{"compound": "Y6CoSn2", "space_group": "P31m", "system": "neutral vacant Sn site (Va_Sn), vs. pure elements, 27 atoms/cell", "method": "DFT (LDA)", "remark": "doubtful: it includes the strain energy of another functional's geometry", "energy of formation [eV]": 3.38}
{"compound": "Ta3S2", "space_group": "I4/mmm", "system": "neutral C interstitial, 25-atom cell, from the pure elements", "method": "HSE06+D3(BJ)", "remark": "doubtful: it includes the strain energy of another functional's geometry", "energy of formation [eV]": 1.61}
{"compound": "PbGe4O9", "space_group": "C2", "system": "neutral O vacancy (site 5 of 5), 28-atom cell, from the pure elements", "method": "MACE-MPA-0 (machine-learned potential)", "energy of formation [eV]": 3.22}
{"compound": "NbWMo2Si8", "space_group": "I4/mmm", "system": "neutral vacant Si site (Va_Si) (next to 4 Mo, 1 Nb and 5 Si), vs. pure elements, 24 atoms/cell", "method": "DFT-r2SCAN", "energy of formation [eV]": 3.03}
{"compound": "ordered Mg0.5Cd0.5S0.75Se0.25", "space_group": "Cm", "system": "neutral vacant Mg site (Va_Mg) (next to 3 S and 1 Se), vs. pure elements, 32 atoms/cell", "method": "AM05", "remark": "doubtful: it includes the strain energy of another functional's geometry", "energy of formation [eV]": 5.32}
{"compound": "Ti3NiAl2O", "space_group": "Fd-3m", "system": "neutral vacant Ni site (Va_Ni), Ni-rich regime", "method": "DFT-r2SCAN", "energy of formation [eV]": 2.91}
{"compound": "zincblende BeS", "space_group": "F-43m", "system": "neutral vacant Be site (Va_Be), Be-rich regime", "method": "DFT-r2SCAN", "energy of formation [eV]": 5.24}
{"compound": "Zr2Cr3Si", "space_group": "P63/mmc", "system": "neutral vacant Si site (Va_Si), vs. pure elements, 36 atoms/cell", "method": "DFT-r2SCAN", "energy of formation [eV]": 4.90}
{"compound": "Mg2Cd4Se3Te3", "space_group": "Cm", "system": "neutral vacant Cd site (Va_Cd) (site 1 of 4), vs. pure elements, 36 atoms/cell", "method": "PET-OMAD-S (machine-learned potential)", "energy of formation [eV]": 2.43}
{"compound": "AgInSeS", "space_group": "Cc", "system": "neutral vacant S site (Va_S), S-rich regime", "method": "r2SCAN+rVV10", "energy of formation [eV]": 1.97}
{"compound": "GaGeTe", "space_group": "R-3m", "system": "neutral Te vacancy, Te-rich", "method": "DFT-r2SCAN", "energy of formation [eV]": 2.70}
{"compound": "Li2RhGa", "space_group": "F-43m", "system": "neutral Li vacancy (next to 4 Ga and 4 Li), 32-atom cell, from the pure elements", "method": "vdW-DF", "remark": "doubtful: it includes the strain energy of another functional's geometry", "energy of formation [eV]": 0.72}
{"compound": "PdZrMoSe6", "space_group": "Cm", "system": "neutral Pd self-interstitial (Pd_i), vs. pure elements, 27 atoms/cell", "method": "DFT-r2SCAN", "remark": "doubtful: it includes the strain energy of another functional's geometry", "energy of formation [eV]": -0.01}
{"compound": "Sr2SnGe2", "space_group": "P4/mbm", "system": "neutral vacant Sn site (Va_Sn), vs. pure elements, 30 atoms/cell", "method": "DFT-HSE06", "remark": "doubtful: it includes the strain energy of another functional's geometry", "energy of formation [eV]": 1.32}
{"compound": "HfSn3S6Se2", "space_group": "Pm", "system": "neutral vacant Sn site (Va_Sn) (next to 2 S and 4 Se), vs. pure elements, 24 atoms/cell", "method": "r2SCAN+rVV10", "remark": "doubtful", "energy of formation [eV]": 4.08}
{"compound": "Sr2SnS3F2", "space_group": "Pnma", "system": "neutral vacant S site (Va_S), Wyckoff 8d, x = 0.26, y = 0.63, z = -0.01, sulfur-rich growth", "method": "DFT-r2SCAN", "energy of formation [eV]": 1.28}
{"compound": "RuIr3", "space_group": "P4/mmm", "system": "neutral vacant Ir site (Va_Ir) (next to 12 Ir), Ir-rich case, periodic cell with 32 atoms", "method": "AM05", "remark": "doubtful: it includes the strain energy of another functional's geometry", "energy of formation [eV]": 2.16}
{"compound": "ordered Hf0.6Ti0.4Se1.8Te0.2", "space_group": "P3m1", "system": "neutral H at an interstitial site (H_i), vs. pure elements, 45 atoms/cell", "method": "optB88-vdW", "remark": "doubtful: it includes the strain energy of another functional's geometry", "energy of formation [eV]": 0.79}
{"compound": "Tb2BiO2", "space_group": "I4/mmm", "system": "neutral vacant Bi site (Va_Bi), Bi-rich regime", "method": "DFT-r2SCAN", "energy of formation [eV]": 1.14}
{"compound": "Sc5CuS8", "space_group": "F-43m", "system": "neutral Cu-on-S antisite defect (Cu_S) (next to 1 Cu and 3 Sc), vs. pure elements, 28 atoms/cell", "method": "DFT-HSE06", "remark": "doubtful: it includes the strain energy of another functional's geometry", "energy of formation [eV]": 4.70}
{"compound": "Ca2HfO4", "space_group": "Pbam", "system": "neutral vacant O site (Va_O), Wyckoff position 4g (0.23, 0.04, 0), O-rich limit", "method": "DFT-r2SCAN", "energy of formation [eV]": 7.03}
{"compound": "SrIr2O6", "space_group": "P-31m", "system": "neutral O vacancy, O-rich", "method": "DFT-r2SCAN", "energy of formation [eV]": 2.95}
{"compound": "Mg3Au12In", "space_group": "P4/mmm", "system": "neutral vacant Mg site (Va_Mg) (site 2 of 2), vs. pure elements, 32 atoms/cell", "method": "PET-OMAD-S (machine-learned potential)", "energy of formation [eV]": 1.96}
{"compound": "ZnTe", "space_group": "R-3m", "system": "neutral vacant Te site (Va_Te), Te-rich case, periodic cell with 28 atoms", "method": "r2SCAN+D3(BJ)", "energy of formation [eV]": 2.47}